Computed values

compound & space group & functional & remark & result \\
\hline
tetragonal FeMnCsF$_6$ & P4$_1$, #76 & r2SCAN meta-GGA & - & total magnetic moment 0.00 μB per formula unit \\
La2AlGe2 & C2/c & r2SCAN meta-GGA & - & total magnetic moment 0.67 μB/formula unit \\
monoclinic SnAuCsSe$_3$ & C2/m, #12 & r2SCAN+rVV10 & - & net magnetic moment 0.00 μB per formula unit \\
hexagonal Co$_2$Y$_2$Te & P$\bar{6}$m2, #187 & r2SCAN meta-GGA & another spin order may be lower & total spin moment 2.47 μB per formula unit \\
Bi$_2$FeAlO$_6$ & P4/mmm & DFT (PBE) & another spin order may be lower & magnetic moment 2.52 μB/formula unit \\
ZnBeO2 & I-42d & r2SCAN meta-GGA & - & total spin moment 0.00 μB/formula unit \\
monoclinic Zn$_4$V$_3$ & P2$_1$/m, #11 & r2SCAN meta-GGA & - & total magnetic moment 0.1 μB per formula unit \\
orthorhombic BeFeRbAs$_2$ & Cccm, #66 & r2SCAN+rVV10 & - & magnetic moment 0.00 μB per formula unit \\
monoclinic Cu$_3$Bi$_3$Tl$_2$S$_7$ & Cm, #8 & r2SCAN meta-GGA & - & magnetic moment 0.00 μB per formula unit \\
tetragonal FeCd$_4$OTe$_4$ & I$\bar{4}$, #82 & SCAN+rVV10 & another spin order may be lower & net moment 4.01 μB/formula unit \\
rhombohedral K$_2$MgSe$_2$O$_6$ & R$\bar{3}$m, #166 & r2SCAN meta-GGA & - & magnetic moment 0.00 μB per formula unit \\
hexagonal Ga$_2$BaO$_4$ & P6$_3$, #173 & r2SCAN meta-GGA & - & magnetic moment 0.00 μB per formula unit \\
Ca8MgCd3As4Te6 & P-3m1 & r2SCAN+rVV10 & - & net magnetic moment 0.00 μB/formula unit \\
monoclinic AlHfCr$_2$N$_4$ & P2/m, #10 & r2SCAN meta-GGA & another spin order may be lower & magnetic moment 5.05 μB per formula unit \\
monoclinic Ti$_2$Lu$_5$LiO$_{12}$ & P2$_1$/c, #14 & r2SCANh & - & total spin moment 0.00 μB per formula unit \\
cubic AlPtCoTa & F$\bar{4}$3m, #216 & r2SCAN meta-GGA & another spin order may be lower & total magnetic moment 1.72 μB/formula unit \\